First-principles data

We ran r²SCAN on a (0001) slab of rhombohedral Mg2NF in R-3m and found that its surface ionization energy is 4.17 eV.